With HSE06, we obtain for AuSi7P16O56 (#2) a volume of the conventional unit cell (Z = 1) of 946.4 Å³. With SevenNet-0 (machine-learned potential), we obtain for TcLiF6 (#225) a volume of the conventional unit cell of 486.3 Å³ and a number of atoms in the cell of 32. Calculations on WP (#194) with MACE-MPA-0 (machine-learned potential) yield a cell volume V (4 atoms) of 70.96 Å³ and a volume per atom of 17.74 Å³. With r2SCAN, we obtain for In3Zn3Co3Zr2Hf (#44) a cell volume V of 385.1 Å³ and a number of formula units Z of 2. Calculations on LiCuGe2Te3 (R3m) with PBE yield a unit cell volume (hexagonal axes) of 514.1 Å³ and a number of formula units Z of 3. With PBEsol, we obtain for InYO2 (P63/mmc) a volume of the unit cell of 132.3 Å³ and a number of atoms in the cell of 8. Calculations on Sn2SiTe6 (C2/c) with r2SCAN+rVV10 yield a unit cell volume of 1308 Å³ and a number of formula units Z of 4. With non-SCC DFTB (tight binding), we obtain for alpha-quartz SiO2 (P3221) a unit cell volume (Z = 3) of 110.6 Å³.